Computed values

double perovskite Cs2LiLuCl6 by r2SCAN+rVV10 -> energy gain upon hole self-trapping 0.75 eV, depth of the hole polaron level 2.55 eV